Simulation summary

| formula | symmetry | case | functional | surface ionization energy [eV] |
|---|---|---|---|---|
| HgCdSe2 | Cm | (11-3) surface, ending in HgCdSe2 over HgCdSe2, from the bulk band edges | r²SCAN+rVV10 | 5.71 |